First-principles data

We ran r2SCAN+rVV10 on Pm-3m ZrRu(110) on I41/amd HfSiO4(101) (remark: this method failed a lab check: work of separation) and found that its interface separation energy is 1.94 J/m^2.
We ran WC on ordered In0.25Ga0.25Al0.5N (R-3m) (under 10 GPa) and found that its calculated Eg is 2.2 eV.
We ran HISS on Sr3MgAg2 (P4/mmm) and found that its mean atomic volume is 34 A^3/atom.
When CaBiO2F (P21/m) is calculated with r2SCAN, the highest longitudinal-optic (LO) polar mode frequency is 661 cm^-1.
We ran HSE06 on a native S interstitial in spinel Y2MgS4 (Fd-3m) and found that its (+2/+1) thermodynamic transition level above the valence band edge is 0.50 eV, its (+2/+1) thermodynamic transition level below the conduction band edge is 2.29 eV, its (+1/0) thermodynamic transition level above the valence band edge is 0.62 eV, its (+1/0) thermodynamic transition level below the conduction band edge is 2.16 eV, its (0/-2) thermodynamic transition level above the valence band edge is 2.78 eV and its (0/-2) thermodynamic transition level below the conduction band edge is 0.00 eV.
We ran vdW-DF on Hf2ZrGa3Al6 (Fmmm) (biaxial ε∥ = +1.6%, (001) plane) and found that its density of states within about 0.4 eV of the Fermi energy is 0.336 states/eV per atom, its E_strained − E_unstrained is 6.708 meV atom⁻¹ and its mean in-plane stress σ∥ (positive = tensile) is 3.511 GPa.
When CeHf3N4 (R-3m) is calculated with r2SCAN, the reflectivity for light of wavelength 450 nm is 54 %, the reflectivity for light of wavelength 550 nm is 67 %, the reflectivity for light of wavelength 633 nm is 73 % and the reflectivity for light of wavelength 650 nm is 73 %.
We ran r2SCAN on MgSi(BO3)2 (R-3) and found that its E_hull is 61 meV atom⁻¹, its cohesive energy of the solid is 6.36 eV per atom and its D_calc is 3.45 g/cm^3.
When Pd2ZrTe4 (Cmcm) is calculated with r2SCAN, the ε2^inter(0.5 eV) is 41, the ε2^inter(0.75 eV) is 51, the ε2^inter(1 eV) is 53, the ε2^inter(1.25 eV) is 45, the ε2^inter(1.5 eV) is 31 and the ε2^inter(2 eV) is 20.
We ran r2SCAN on Ta4NbB6 (Cmmm) and found that its width of the energy range where the principal components of Re ε differ in sign is 0.00 eV and its average imaginary part of the interband relative permittivity (800–2500 nm) is 38.
When Ta2Nb3W2 (C2/m) is calculated with r2SCAN, the bare conduction-electron plasma energy Ep is 6.38 eV, the lowest of the three principal unscreened plasma energies is 6.02 eV, the lowest plasmon frequency is 14.22 eV, the localised surface plasmon Q factor (−ε1/ε2) for 633 nm light is 0.08, the solar absorptance at zero transmittance is 34 % and the T_vis of a 10 nm film is 21 %.
We ran r2SCAN on silver metagermanate (Cmc21) and found that its average phonon frequency of the Ag atoms is 84 cm^-1, its average phonon frequency of the Ge atoms is 282 cm^-1 and its average phonon frequency of the O atoms is 429 cm^-1.
When Zn2InSb2 (I4/mmm) is calculated with r2SCAN+rVV10, the Zn 3d partial density of states at the Fermi level per eV per Zn atom is 0.013, the In 5s partial density of states at the Fermi level per eV per In atom is 0.11, the In 5p partial density of states at the Fermi level per eV per In atom is 0.23, the Sb 5s partial density of states at the Fermi level per eV per Sb atom is 0.014 and the Sb 5p partial density of states at the Fermi level per eV per Sb atom is 0.48.
We ran HSE06 on the ordered Rb0.5K0.5AgTe (11-20) surface (P-3m1) (9.5 Å thick film) and found that its surface energy σ is 0.3 J/m^2.
We ran r2SCAN on neodymium hydride oxide (P4/nmm) (T = 600 K) and found that its lattice thermal conductivity along the a axis within a single 100 nm grain is 4.3 W/(m K), its single-grain lattice thermal conductivity κl (b axis, 100 nm grain) is 4.3 W/(m K) and its lattice thermal conductivity κL of an individual 100 nm crystallite along the c axis is 3.4 W/(m K).
When AgOsCl2F6 (Cmmm) is calculated with r2SCAN+rVV10, the Os spin moment magnitude (with SOC) is 1.35 μB and the net spin moment with SOC is 2.91 μB per formula unit.